Within GGA-PBEsol, BaCuSi (#194) is found to have a cell volume V of 145.0 Å³ and a number of atoms in the cell of 6.

Within r2SCAN+D4, Ba3SiO5 (#215) is found to have a cell volume V (Z = 1) of 164.1 Å³ and a volume per atom of 18.23 Å³.

BaLaMn2S5 (#123) was studied in LDA, where its cell volume V equals 179.2 Å³ and its number of formula units Z equals 1.

Within r²SCAN, alpha-Sn is found to have a cell volume V (8 atoms) of 282.9 Å³ and a volume per atom of 35.37 Å³.

Mg2Zn5Se2Te5 (#160) was studied in GGA-PBEsol, where its cell volume V (hexagonal axes, Z = 3) equals 1159 Å³.

V5Mo2Cr (Pbam) was studied in r²SCAN, where its cell volume V equals 219.7 Å³ and its number of formula units Z equals 2.

Within MACE-MPA-0 (machine-learned potential), BaSrBiSbO6 (#8) is found to have a cell volume V (Z = 2) of 316.1 Å³ and a volume per atom of 15.81 Å³.

B2 YRh was studied in GGA-PBEsol, where its cell volume V (2 atoms) equals 38.70 Å³.